Computed values

Task: estimate the r2SCAN meta-GGA result for intermetallic Lu2Ni2In (Cmmm, No. 65).
Answer: Lu-site V_zz -5.52 ×10²¹ V/m², EFG asymmetry (Lu) 0.18, unsigned quadrupole coupling constant (QCC) of Lu 466 MHz, highest nuclear quadrupole resonance frequency of lutetium 99.5 MHz, Ni-site V_zz 5.46 ×10²¹ V/m² and EFG asymmetry (Ni) 0.56

Q: What does HSE06 hybrid DFT give for the (100) facet of defect chalcopyrite ZnGa2S4 (I-4, No. 82) (outermost layer half a layer of S, subsurface ZnGa2, from the bulk band edges)?
A: The E_vac − E_VBM is 7.82 eV.

Task: estimate the r2SCAN meta-GGA result for RbBa2IrO4 (I4/mmm).
Answer: electron effective mass 6.10 m₀

Q: What does HSE06 hybrid DFT give for the (10-10) surface of Nb2RuCo3 (P63/mmc) (12.4 Å film) (remark: doubtful: it includes the strain energy of another functional's geometry)?
A: The surface formation energy is 2.24 J m⁻².

Q: What does r2SCAN+rVV10 give for the (110) facet of Sn2OF2 (C2/m, No. 12) (outermost layer F, subsurface Sn)?
A: The scalar surface stress ½ Tr f (positive if tensile) is 0.1 N/m.

Task: estimate the r2SCAN+rVV10 with HSE06 band edges result for As vacancy in Ga4Sb3As (P-43m) (remark: further charges may be stable).
Answer: E(+/−) - E_VBM 0.21 eV and E_CBM - E(+/−) 0.26 eV

Task: estimate the HSE06 + spin-orbit coupling result for InAsS (P21/m, No. 11).
Answer: thermopower S (undoped, best-conducting direction, 600 K) 71 μV K⁻¹ and thermopower S (undoped, best-conducting direction, 900 K) 67 μV K⁻¹

Q: What does HSE06 hybrid DFT give for the Si(Sb)-Ga(Sb) associate in zinc-blende GaSb?
A: The pair binding energy for (Ga(Sb)–Si(Sb)) (q = -3) from Ga(Sb) (q = -2) + Si(Sb) (q = -1) (positive means attraction) is -0.45 eV.

Q: What does r2SCAN+rVV10 give for CrGeTe3 (R-3, No. 148) (at T = 300 K)?
A: The third- to second-order force ratio F_3/F_2 in percent at classical thermal displacements is 17, the four-phonon scattering as a percentage of all scattering of heat-carrying phonons is 6 and the percentage of κ_lat carried by phonon coherences is 1.

Q: What does HSE06 hybrid DFT give for the Sc(Hf)-La(Hf) associate in ordered Hf0.5Zr0.5O2 (Pc, No. 7) (ordered alloy structure) (remark: the host may rearrange around La_Hf–Sc_Hf(0))?
A: The metastable E(0/−) - E_VBM is 1.54 eV and the metastable E_CBM - E(0/−) is 4.05 eV.

Task: estimate the r2SCAN meta-GGA result for lithium scandium oxide (LiSc2O3) (Immm, No. 71) (spin-orbit: if heavy).
Answer: ω_log (r2SCAN, with any SOC correction) 37.0 meV, intrinsic London penetration depth from r²SCAN, with any correction for spin-orbit coupling 55 nm, intrinsic coherence length ξ_0 (r²SCAN, SOC-corrected where applicable) 498 nm, relative spread of the superconducting gap over the Fermi surface (r2SCAN, with any SOC correction) 131 % and λ × mean-squared phonon energy from r2SCAN (SOC correction included, if any) 711 meV²

Task: estimate the r2SCAN meta-GGA result for rubidium ytterbium niobium oxide (Rb2YbNb2O7) (I4/mmm, No. 139).
Answer: total magnetic moment per atom 0.02 μB/atom

Task: estimate the r2SCAN meta-GGA result for dysprosium cobalt germanide (DyCo2Ge2) (I4/mmm, No. 139).
Answer: pressure derivative of the highest mode frequency 4.0 cm-1/GPa, −d ln ω_max/d ln V 1.67, minimum Grüneisen coefficient of vibrational modes with wavenumbers of at least 50 cm-1 1.4 and K 124 GPa

Task: estimate the r2SCAN meta-GGA result for sodium silver neptunium sulfide (Na2Ag2NpS4) (C2/m, No. 12).
Answer: hole effective mass along the b axis 0.64 m₀, hole effective mass at 12 degrees from the crystallographic a direction 2.3 m₀ and hole effective mass at 12° from the normal to the ab plane 6.5 m₀

Q: What does r2SCAN+rVV10 give for CaYbAsCl (R3m, No. 160)?
A: The imaginary part of the dielectric constant due to interband transitions at 3 eV is 4.1 and the imaginary part of the dielectric constant due to interband transitions at 5 eV is 4.6.

Q: What does r2SCAN+U give for strontium iron gallium oxide (Sr3Fe2GaO9) (P-3m1, No. 164)?
A: The elastic shear modulus is 93.5 GPa, the E-modulus is 233 GPa, the lateral contraction ratio ν is 0.25, the density ρ is 5.72 g/cm³, the bulk modulus −V(∂P/∂V) is 153 GPa and the universal elastic anisotropy index is 0.07.

Q: What does HISS give for CsTa3O6(SeO3)2 (P-3m1, No. 164) (single point on the r2SCAN geometry)?
A: The theoretical electronic band gap is 4.96 eV.

Q: What does r2SCAN meta-GGA give for sodium lithium zinc telluride (NaLiZnTe2) (P3m1, No. 156) (biaxial ε_∥ = -1.5%, (0001) plane)?
A: The electron effective mass is 0.15 m₀.

Q: What does rev-vdW-DF2 give for V2Pt3S5Se5 (P3m1, No. 156)?
A: The density of states N(E) averaged over approximately E_F ± 0.4 eV is 0.436 states/eV per atom, the DOS spin polarization near E_F is 62.04 % and the largest atomic spin magnetic moment is 1.283 μB.

Q: What does PET-MAD-S 1.6 (machine-learned potential) give for CsHF (C2/m, No. 12)?
A: The E_f is -1.86 eV atom⁻¹.

Q: What does PBE0 give for copper hafnium oxide (CuHf15O32) (P1, No. 1)?
A: The E_f is -3.37 eV atom⁻¹.

Task: estimate the r2SCAN meta-GGA result for NiRh4Cu (P4/mmm).
Answer: 3d orbital population per Ni atom (occupied states) 8.7, DOS-weighted average of E − E_F over occupied Ni 3d states -2.23 eV, 4d orbital population per Rh atom (occupied states) 8.2, DOS-weighted average of E − E_F over occupied Rh 4d states -2.98 eV, 3d orbital population per Cu atom (occupied states) 9.7 and DOS-weighted average of E − E_F over occupied Cu 3d states -2.74 eV

Task: estimate the r2SCAN+rVV10 result for cubic PrMg (100) grown on cubic HfN (100).
Answer: work of separation (WoS) 1.63 J m⁻², closest atomic contact across the interface 2.24 Å and contact potential difference 1.43 eV

Q: What does r2SCAN meta-GGA give for La5Ga2Bi (I4/mcm)?
A: The average volume per atom is 31.9 Å^3/atom.